Calculated properties

GaTi₃N (space group Cmcm) by r²SCAN → resistivity rise at 300 K 0.41 % per K, resistivity at 77 K 2.7 μΩ cm, resistivity of 8nm wire along best of three axes at 300 K 21 μΩ cm, current weighted mean free path at 300 K 4.6 nm, Drude lifetime at 300 K 12 fs, electronic thermal conductivity by Wiedemann Franz at 300 K 24 W/(m K)
Sn₂Ir (space group Fm-3m) by r²SCAN → resistivity rise at 300 K 0.35 % per K, resistivity at 77 K 2.9 μΩ cm, resistivity of 8nm wire along best of three axes at 300 K 30 μΩ cm, current weighted mean free path at 300 K 8.5 nm, Drude lifetime at 300 K 9.0 fs, electronic thermal conductivity by Wiedemann Franz at 300 K 49 W/(m K)
Rh2B (space group Pnma) by r²SCAN → resistivity rise at 300 K 0.37 % per K, resistivity at 77 K 10 μΩ cm, resistivity of 8nm wire along best of three axes at 300 K 69 μΩ cm, current weighted mean free path at 300 K 2.3 nm, Drude lifetime at 300 K 7.1 fs, electronic thermal conductivity by Wiedemann Franz at 300 K 12 W/(m K)
Ni₄Y₃B₄C₃ (space group I4/mmm) by r²SCAN → resistivity rise at 300 K 0.45 % per K, resistivity at 77 K 3.0 μΩ cm, resistivity of 8nm wire along best of three axes at 300 K 44 μΩ cm, current weighted mean free path at 300 K 7.0 nm, Drude lifetime at 300 K 14 fs, electronic thermal conductivity by Wiedemann Franz at 300 K 22 W/(m K)